Simulation summary

| Formula | Symmetry | Functional | Result |
|---|---|---|---|
| La2 P1 Se1 | #123 | LDA | unit cell volume 106.3 Å³; number of formula units Z 1 |
| Al2 Hf1 O6 Sr1 | #123 | PW91 | unit cell volume (10 atoms) 102.6 Å³ |
| Zn5In2Te8 | I-4m2 | r2SCAN | unit cell volume 935.5 Å³; number of formula units Z 2 |
| Rb2LiTe3 | Cmcm | PBEsol | unit cell volume (Z = 4) 985.5 Å³ |